{"formula": "CoP2O7", "sg": "P-1", "xc": "r²SCAN+U", "bulk modulus −V(∂P/∂V) [GPa]": 23.8}
{"formula": "MgSn2Se4", "sg": "C2/m", "xc": "r²SCAN+rVV10", "bulk modulus −V(∂P/∂V) [GPa]": 43.5}
{"formula": "Cu2Al2SeS3", "sg": "C2", "xc": "DFT (r2SCAN)", "bulk modulus −V(∂P/∂V) [GPa]": 83.8}
{"formula": "Ba2RhO4", "sg": "I41/acd", "xc": "DFT (r2SCAN)", "bulk modulus −V(∂P/∂V) [GPa]": 112}
{"formula": "Ag2SiAs2", "sg": "I-42d", "xc": "DFT (r2SCAN)", "bulk modulus −V(∂P/∂V) [GPa]": 77.7}
{"formula": "NbVC2", "sg": "R-3m", "xc": "DFT (r2SCAN)", "bulk modulus −V(∂P/∂V) [GPa]": 280}
{"formula": "In5Se8", "sg": "F-43m", "xc": "r²SCAN+rVV10", "bulk modulus −V(∂P/∂V) [GPa]": 45.8}
{"formula": "YRhPO", "sg": "P4/nmm", "xc": "DFT (r2SCAN)", "bulk modulus −V(∂P/∂V) [GPa]": 104}